First-principles data

GeNbTa (Fmmm) by PBEsol+DMFT -> linear specific heat coefficient γ 4.854 mJ/(mol K²)
LiSe2Ti (R-3m), fixed LiCrSe2 cell by PBEsol+DMFT -> linear specific heat coefficient γ 14.764 mJ/(mol K²)
CaIrY3 (P2_1/m) by r2SCAN -> ΔE_hull 48 meV/atom, E_coh 4.75 eV/atom, Fermi-level density of states 0.86 per eV per atom, unrenormalized Sommerfeld coefficient γ_0 10.15 mJ/(mol K²), crystallographic density D_x 5.43 g/cm³, formation energy E_f calculated with spin–orbit coupling (SOC) -0.424 eV/atom
Au2PtSc5 (Pbam) by r2SCAN -> ΔE_hull 32 meV/atom, E_coh 4.93 eV/atom, Fermi-level density of states 0.76 per eV per atom, unrenormalized Sommerfeld coefficient γ_0 14.32 mJ/(mol K²), crystallographic density D_x 8.25 g/cm³, formation energy E_f calculated with spin–orbit coupling (SOC) -0.868 eV/atom